Within r2SCAN, Al₄Pa (space group #123) is found to have a conventional cell volume of 292.7 Å³ and a number of formula units Z of 3.
Within LDA, In₂O (indium suboxide) (space group #224) is found to have a conventional cell volume of 122.7 Å³, a number of formula units Z of 2 and a volume per atom of 20.44 Å³.
Pt₇W (space group #225) was studied in HSE06, where its conventional cell volume (Z = 4) equals 484.9 Å³ and its volume per atom equals 15.15 Å³.
Within r2SCAN, BiCsCuF₆ (space group #1) is found to have a conventional cell volume of 175.6 Å³ and a number of formula units Z of 1.
SrSb2Sc2O7 (space group R32) was studied in MACE-MPA-0 (machine-learned potential), where its conventional cell volume (hexagonal axes) equals 708.5 Å³ and its number of formula units Z equals 3.
Y3Al (space group Pm-3m) was studied in r2SCAN+rVV10, where its conventional cell volume (Z = 1) equals 108.9 Å³.
Cd₂HgS₂Se (space group #156) was studied in PBE, where its conventional cell volume equals 164.7 Å³ and its number of formula units Z equals 1.
4H-zinc sulfide (space group #186) was studied in Stillinger-Weber (force field), where its conventional cell volume equals 158.0 Å³, its number of atoms in the cell equals 8 and its volume per atom equals 19.75 Å³.
LaZnSi (space group P63/mmc) was studied in HSE12s, where its conventional cell volume (6 atoms) equals 136.3 Å³ and its volume per atom equals 22.71 Å³.
C15 GdIr₂ was studied in PET-OMATPES (a learned potential that was trained on r2SCAN), at its own relaxed structure and not DFT's, where its conventional cell volume equals 434.2 Å³ and its number of formula units Z equals 8.
ordered Hf₀.₂₅Ti₀.₇₅O₂ (space group #10) was studied in PBEsol, where its conventional cell volume (12 atoms) equals 130.2 Å³.
La2Ni4CuGa3 (space group P-4m2) was studied in r2SCAN, where its conventional cell volume (Z = 1) equals 170.6 Å³.
Within PET-OMat-S (machine-learned potential), Al₄AsP₂Sb (space group #160) is found to have a conventional cell volume (hexagonal axes) of 567.1 Å³ and a number of formula units Z of 3.
TiSb₂ (titanium diantimonide) (space group #139) was studied in optB88-vdW (remark: doubtful: it relaxed to a cell whose proportions differ from the given one's by over 8%), where its conventional cell volume equals 143.1 Å³ and its number of atoms in the cell equals 6.
Within rev-vdW-DF2, BiGe₂InSe₅ (space group #156) is found to have a conventional cell volume of 229.5 Å³ and a number of atoms in the cell of 9.
Na5SnSb4 (space group P4/m) was studied in PBE, where its conventional cell volume equals 264.4 Å³ and its number of atoms in the cell equals 10.
AuBa₅Hf₂O₁₈ScSrTi₂ (space group #44) was studied in r2SCAN, where its conventional cell volume (Z = 2) equals 813.0 Å³.
PtAg3 (space group Pm-3m) was studied in PBEsol, where its conventional cell volume (4 atoms) equals 64.41 Å³ and its volume per atom equals 16.10 Å³.
Within WC, ordered BaZr₀.₅Ti₀.₅O₃ (space group #225) is found to have a conventional cell volume (40 atoms) of 541.5 Å³.
Ba₂Bi₂Cd (space group #36) was studied in HSE06, where its conventional cell volume (Z = 4) equals 803.7 Å³.
AuCd-type MoPt was studied in HSE06, where its conventional cell volume equals 59.60 Å³ and its number of atoms in the cell equals 4.
Within r2SCAN, InPt₂SrTi (space group #119) is found to have a conventional cell volume of 216.7 Å³ and a number of formula units Z of 2.
In₂O₇Ti₂ (space group #12) was studied in PBEsol+U, where its conventional cell volume (22 atoms) equals 308.3 Å³ and its volume per atom equals 14.01 Å³.
Within LDA, AlAs₄In₄P (space group #160) is found to have a conventional cell volume (hexagonal axes) of 776.5 Å³ and a number of formula units Z of 3.